First-principles data

Q: What does GGA-PBE give for Sc4O3Se3 (R32)?
A: The volume of the conventional unit cell (hexagonal axes) is 522.7 Å³, the number of atoms in the cell is 30 and the volume per atom is 17.42 Å³.

Q: What does r2SCAN meta-GGA give for Ag3Ba2Ge2In2Li (Pmm2, No. 25)?
A: The cell volume V is 249.7 Å³, the number of formula units Z is 1 and the volume per atom is 24.97 Å³.

Task: estimate the optB88-vdW result for HfSc2Zn6 (P6/mmm, No. 191).
Answer: unit-cell volume (Z = 1) 155.0 Å³

Q: What does GGA-PBE give for GaInNSb (P3m1, No. 156)?
A: The volume of the unit cell is 90.88 Å³ and the number of formula units Z is 1.

Q: What does HSE06 hybrid DFT give for Ga4N3P (Cm)?
A: The conventional cell volume is 214.2 Å³ and the number of atoms in the cell is 16.

Q: What does r²SCAN+rVV10 give for Ba3La4O9 (R-3, No. 148)?
A: The unit-cell volume (hexagonal axes, 48 atoms) is 945.4 Å³.

Task: estimate the GGA-PBEsol result for InBN2 (P3m1).
Answer: conventional cell volume (Z = 1) 41.58 Å³ and volume per atom 10.40 Å³

Task: estimate the r2SCAN meta-GGA result for Ag3AuMg4 (R-3m, No. 166).
Answer: cell volume (hexagonal axes, Z = 3) 428.2 Å³

Task: estimate the r2SCAN meta-GGA result for OsTa2V3 (P6_3/mmc, No. 194).
Answer: unit cell volume (Z = 2) 181.3 Å³

Task: estimate the PET-OMat-S (machine-learned potential) result for Ag3SiTe4 (I-42m, No. 121).
Answer: unit cell volume (16 atoms) 499.1 Å³

Q: What does r²SCAN+rVV10 give for MgNb2RuSe6 (P-1, No. 2)?
A: The unit cell volume is 830.8 Å³ and the number of atoms in the cell is 40.

Task: estimate the r2SCAN meta-GGA result for AsRuSc (P-62m, No. 189).
Answer: unit cell volume 145.3 Å³ and number of formula units Z 3

Task: estimate the r2SCAN meta-GGA result for BaLa47Ni15C (Cm).
Answer: cell volume 3922 Å³, number of atoms in the cell 128 and volume per atom 30.64 Å³

Task: estimate the r2SCAN meta-GGA result for CdZnS2 (P-4m2).
Answer: unit cell volume 89.24 Å³ and number of formula units Z 1

Task: estimate the MACE-MPA-0+D3(BJ) (machine-learned potential) result for AgCl4Ga (C2/m, No. 12).
Answer: unit cell volume (Z = 2) 284.9 Å³

Q: What does PET-OMat-S (machine-learned potential) give for B2C2Y (P4/mbm, No. 127)?
A: The cell volume V (10 atoms) is 102.3 Å³.